## (100)-oriented Rb2SiH5F surface (space group I4mm), 8.6 Å thin film
HSEsol results
surface ionization energy: 4.92 eV

## Nb5Ir4Pd (space group P4/mmm)
PBEsol results
volume: 15.6 Å³ per atom

## In2Se3-oct/GaS vdW heterojunction
r²SCAN+rVV10 results
binding energy: 12.1 meV/Å²
spacing: 3.65 Å
interface dipole: 0.0933 eV

## Na4Y3BiO8 (space group R-3m)
r²SCAN shifted to the HSE06 gap with spin–orbit coupling results
onset of direct absorption at 1 per μm: 3.99 eV
calculated onset above band gap: 0.23 eV
onset of direct absorption at 10 per μm: 3.99 eV
direct absorption at 589 nm: 0.00 per μm
efficiency of an ideal solar cell 0.5 μm thick by direct absorption: 0.0 %

## Ruddlesden–Popper NaNdTiO4 (space group P4/nmm)
r2SCAN results
remark: has imaginary modes
most imaginary phonon frequency: -36 cm-1
highest phonon frequency: 913 cm-1
highest longitudinal phonon frequency at gamma: 913 cm-1

## K4LiNp3O12 (space group I4/mmm)
r²SCAN+U results
field gradient Vzz (K): 0.23 ×10²¹ V/m²
field gradient's asymmetry (K): 0.25
quadrupole coupling size (K): 0.329 MHz
highest NQR line (K): 0.166 MHz
field gradient Vzz (Li): 0.023 ×10²¹ V/m²
field gradient's asymmetry (Li): 0.00

## C2H6CdO6 (space group P21/c)
r²SCAN+rVV10 results
electrons per atom (filled shells, Cd 4d): 10
band centre from the valence band top (filled shells, Cd 4d): -5.63 eV
electrons per atom (filled shells, H 1s): 0.5
band centre from the valence band top (filled shells, H 1s): -6.04 eV
electrons per atom (filled shells, C 2p): 1.9
band centre from the valence band top (filled shells, C 2p): -5.73 eV

## Mo on N-terminated diamond(111)
r²SCAN with HSE06 band edges results
remark: this method failed its lab check
electron barrier: 3.17 eV
hole barrier: 2.13 eV